Compound, Symmetry, System, Functional, Remark, Result
Gd3Ru4Si12, Cmce, -, r²SCAN, -, net spin moment 0.0 μB per atom
B1 InSe, -, -, GGA-PBEsol, -, density of states within about 0.4 eV of the Fermi energy 0.450 states/eV per atom
ZrNi4Al8, I4/mmm, -, r²SCAN, "metallic, and in good metals electrons carry most of the heat", "ratio of bulk to shear moduli (K/G) 1.55; P-wave velocity VP 7.37 km/s; shear wave velocity 4.34 km/s; average speed of sound 4.81 km/s; Debye temperature 598 K; κph,min 1.6 W/(m·K)"
Sr5Sn2P6, Pbam, at 600 kelvin, r2SCAN+rVV10, -, κ_lat 1.6 W/(m·K); lattice thermal conductivity without isotope scattering 1.6 W/(m·K); lattice thermal conductivity of a polycrystal with 100 nm grains 1.3 W/(m·K); lattice heat diffusivity 1.0 mm²/s; CV 1.52 MJ/(m³ K); heat-capacity-weighted mean anharmonic linewidth relative to frequency (%) 3.4
Hg2SbF5, P1, -, r2SCAN+SOC, -, r2SCAN band gap with spin-orbit coupling 2.53 eV
CoIrGe2, Pmc21, on the lattice of RuIrGe2, r²SCAN, -, density of states within about 0.2 eV of the Fermi energy 0.328 states/eV per atom; DOS spin polarization near EF 0.14 %; maximum site-projected spin moment 0.909 μB
ordered Ta2.5Nb0.5Ir, P-4m2, -, r²SCAN, -, N(EF) 0.34 per eV per atom
Mn3FeIr4, Pmmm, -, r²SCAN, -, "CIELAB lightness L* 85; CIELAB a* (+ red, − green) 0.00; b* -1; colour coordinate C* (CIELAB) 1"
Sc5Se7, C2/m, -, r²SCAN, -, mean net atomic charge of Sc from Bader analysis 1.77 e; mean net atomic charge of Se from Bader analysis -1.26 e
Ca8Bi5As, I-4, -, r2SCAN+rVV10, -, stiffness coefficient c16 -4.4 GPa
FeTi4S8, C2/m, "(20-1) surface, ending in half a plane of Fe over 4 S", r²SCAN, -, surface energy 0.4 J m⁻²
ordered Bi2Zr0.75Ti1.25O7, P1, -, HSE, -, net spin moment 0.0 μB per atom
Cu3Au3Ta2Se8, R3m, -, HSE, with spin-orbit coupling, energy above the lowest-energy combination of other phases 52 meV atom⁻¹
LaNiCuAl, R3m, -, r²SCAN, -, bulk modulus B0 83 GPa
RbGeCl3, R-3, -, r²SCAN, -, reciprocal of the direction-averaged inverse hole effective mass 4.578 mₑ
Ca3Mg4Cu2, C2/m, -, r²SCAN, -, mean net atomic charge of Ca from Bader analysis 1.24 e; mean net atomic charge of Mg from Bader analysis 0.38 e; mean net atomic charge of Cu from Bader analysis -2.62 e